## LaPd3(111) (Pm-3m)/BaTe(100) (Fm-3m)
r²SCAN+rVV10 results
minimum interfacial distance: 2.77 angstrom
interfacial dipole shift: 0.53 eV

## RbRh3S5 [C2/m]
r²SCAN results
hole effective mass at 10° from the c* axis: 1.6 mₑ
mh at 10° to [100]: 2.8 mₑ
mh* (∥ b): 4.1 mₑ

## SrPt2Zn2 [I4/mmm, no. 139]
r²SCAN results
cell volume per atom: 19 Å³/atom

## TiRuRhGa [F-43m, no. 216]
r²SCAN results
position of the reflectivity dip: 480 nm
dip reflectivity R_dip: 48 %

## HfTiNi4Al2 [P-6m2, no. 187]
r²SCAN results
ε2 at 3 eV excluding the intraband (Drude) term: 15
ε2 at 5 eV excluding the intraband (Drude) term: 7.5

## TixZr1−xS2 (x = 0.359) [P-3m1, no. 164], chemically disordered alloy
HSE results
calculated energy gap: 1.3 eV

## Ba3OTe2 [Pnma, no. 62]
r²SCAN+rVV10 results
effective electron mass in the b direction: 0.26 mₑ
me*[100]: 0.52 mₑ
electron effective mass along the c axis: 1.8 mₑ

## Na2H2ClF3 [Pm], +4.5% biaxial strain in the (001) plane
r²SCAN results
lowest zone-center optical phonon frequency (negative if imaginary): 62.12 cm^-1

## GaGeSe [R-3m, no. 166]
r²SCAN+rVV10 results
enthalpy of formation: -0.4 eV/atom

## Tl2Au4S3 [Pmmn, no. 59]
r²SCAN results
me* (DOS): 0.40 mₑ
300 K effective density of conduction-band states NC: 6.5e+18 per cm³
splitting between the lowest and second-lowest conduction bands: 0.11 eV
hole effective mass mh*: 0.40 mₑ
density of states effective mass of holes: 0.47 mₑ
effective density of states at the valence band edge at 300 K: 8e+18 per cm³

## NaNiPaSe3 [Cmcm, no. 63]
r²SCAN shifted to the HSE06 gap results
refractive index along the a axis at 589 nm: 3.71
nb(589 nm): 2.87
refractive index nc at 589 nm: 4.27

## CeGdSb2 [R-3m, no. 166]
r²SCAN results
cell volume per atom: 32 Å³/atom

## LiIn5Se8 [Pmma, no. 51]
r²SCAN+rVV10 results
net magnetic moment μ: 0.0 μB per atom

## Ag2FeInO4 [P-3m1]
r²SCAN+U results
single-crystal elastic constant C11: 195 GPa
single-crystal elastic constant C12: 81.0 GPa
single-crystal elastic constant C13: 90.3 GPa
single-crystal elastic constant C33: 360 GPa
single-crystal elastic constant C44: 10.2 GPa
single-crystal elastic constant C14: 0.4 GPa

## AgScHfS4 [Imma, no. 74]
r²SCAN results
energy above the convex hull: 0.0 meV atom⁻¹
cohesive energy per atom: 5.20 eV/atom
density ρ: 4.98 g/cc
formation energy with SOC: -1.620 eV/atom

## ZrO2 [Pca21]
r²SCAN results
fixed-lattice dE_CBM/dT at 300 K: -0.30 meV/K
CBM ZPR (fixed lattice): -263 meV
electron–phonon renormalisation of the conduction band minimum at 300 K with fixed lattice parameters: -309 meV